Crystal & Space group & Method & Volume of the unit cell (23 atoms) [Å³] & Volume per atom [Å³] \\
\hline
strontium tantalum gallium silicate (Sr3Ga3TaSi2O14) & #150 & r2SCAN0 & 299.2 & 13.01 \\